When Na3H3Se2S (P3m1) is calculated with r2SCAN meta-GGA, the net moment is 0.00 μB/formula unit.

When lithium nickel germanide (Li3Ni2Ge3) (Pn-3m) is calculated with DFT (PBE), the total magnetic moment per formula unit is 0.00 μB.

When cesium potassium fluoride (CsK3F4) (I4132) is calculated with HSE06 hybrid DFT, the total magnetic moment is 0.00 μB/formula unit.

We ran r²SCAN+rVV10 on PdSe2 (P21/c) and found that its total magnetic moment is 0.00 μB/formula unit.

When TiNbCo4 intermetallic (Pmma) is calculated with DFT (PBEsol) (remark: another spin order may be lower), the total spin moment is 0.92 μB/formula unit.

When titanium iron phosphide (TiFeP) (Pnma) is calculated with DFT (PBE), the total spin moment is 0.00 μB per formula unit.

We ran r²SCANh on sodium manganese oxide (Na2MnO2) (Immm) and found that its total spin moment is 0.00 μB/formula unit.

When Mn3V2Si3O12 (P-1) is calculated with r²SCAN+U, the net magnetic moment is 19.0 μB/formula unit.